{"compound": "Cu3Al", "space_group": "P6_3/mmc", "method": "EAM (force field)", "average volume per atom [A^3/atom]": 12}